Calculated properties

According to HSE06, a neutral Nb antisite on the Al site in AlPtNb6 (Pm-3) (32-site supercell, all Δμ = 0 relative to the elemental phases) (remark: doubtful: it includes the strain energy of another functional's geometry) has an E_f of 0.5 eV.

According to HSE06, a neutral As antisite on the Ga site (site 3 of 6) in AlGa6As6Sb (R3m) (42-site supercell, all Δμ = 0 relative to the elemental phases) (remark: doubtful: it includes the strain energy of another functional's geometry) has an E_f of 2.5 eV.

At the r2SCAN level, a neutral O self-interstitial in ZrSc2Ba3O9 (P-3m1) (30-site supercell, all Δμ = 0 relative to the elemental phases) shows an E_f of 0.8 eV.

According to HSE06, a neutral O vacancy defect in RhYO3 (Pnma) (in the oxygen-rich limit) has an E_f of 3.8 eV.

At the PBEsol level, a neutral Ta antisite on the Nb site (next to 4 Mo and 4 Nb) in Mo3Nb2Ta (Pmma) (24-site supercell, all Δμ = 0 relative to the elemental phases) shows an E_f of 0.0 eV.

At the r2SCAN level, a neutral Cu vacancy defect in Al6CuPdBa2 (R-3m) (40-site supercell, all Δμ = 0 relative to the elemental phases) shows an E_f of 1.9 eV.

At the LDA level, a neutral H interstitial in In4ZnCdO8 (R3m) (28-site supercell, all Δμ = 0 relative to the elemental phases) (remark: doubtful: it includes the strain energy of another functional's geometry) shows an E_f of -0.6 eV.

At the PET-OMat-S (machine-learned potential) level, a neutral Mg vacancy defect (next to 6 Ag and 8 Mg) in Ag3Mg4 (R-3) (Ag-rich case, periodic cell with 28 atoms) shows an E_f of 0.0 eV.

According to r2SCAN, a neutral Si vacancy defect in PtCaSi (P2_13) (in the silicon-rich limit) has an E_f of 2.0 eV.

According to LDA, a neutral B antisite on the Ga site in GaBP2 (Pmc2_1) (32-site supercell, all Δμ = 0 relative to the elemental phases) (remark: doubtful: it includes the strain energy of another functional's geometry) has an E_f of 0.6 eV.